First-principles data

When MgZn3S2Te2 in Amm2 is calculated with PET-OMAD-S (machine-learned potential), the volume of the unit cell (16 atoms) is 388.8 Å³ and the volume per atom is 24.30 Å³. When Mg2Pd4InSn in R-3m is calculated with r2SCAN meta-GGA, the volume of the unit cell (hexagonal axes, Z = 3) is 399.6 Å³. We ran MACE-MPA-0 (machine-learned potential) on CrAl in Pm-3m (remark: not the ground state) and found that its volume of the unit cell (Z = 1) is 28.24 Å³ and its volume per atom is 14.12 Å³. We ran HSE06 hybrid DFT on Nb2W3Ta4 in P-3m1 and found that its volume of the unit cell (9 atoms) is 153.9 Å³ and its volume per atom is 17.10 Å³. When PbHgSTe in P3m1 is calculated with r2SCAN meta-GGA, the volume of the unit cell (4 atoms) is 139.8 Å³. When SnNbSe4 in P-1 is calculated with r²SCAN+rVV10, the volume of the unit cell is 299.9 Å³, the number of atoms in the cell is 12 and the volume per atom is 24.99 Å³. When TlSeO2F in P21/m is calculated with r²SCAN+rVV10, the volume of the unit cell is 188.3 Å³ and the number of atoms in the cell is 10. We ran r²SCAN+rVV10 on Al2S3 in R-3c and found that its volume of the unit cell (hexagonal axes) is 513.9 Å³ and its number of formula units Z is 6. When LaTi2CoIr in Cmcm is calculated with r2SCAN meta-GGA, the volume of the unit cell (Z = 4) is 375.4 Å³ and the volume per atom is 18.77 Å³. When CaCu3Al2 in P6/mmm is calculated with r2SCAN meta-GGA, the volume of the unit cell (6 atoms) is 96.36 Å³ and the volume per atom is 16.06 Å³. When MoPt5 in P4/mmm is calculated with DFT (PBEsol), the volume of the unit cell is 90.00 Å³, the number of atoms in the cell is 6 and the volume per atom is 15.00 Å³. When KNaCu2TeS in Pmmn is calculated with r²SCANh, the volume of the unit cell is 361.2 Å³ and the number of formula units Z is 2.